r2SCAN gives potassium silver iridium chloride (K₂AgIrCl₆) (space group P-3m1) a unit-cell volume (Z = 1) of 278.4 Å³ and a volume per atom of 27.84 Å³. PBEsol gives CsCl-type RuSi (space group Pm-3m) a conventional cell volume (Z = 1) of 24.66 Å³.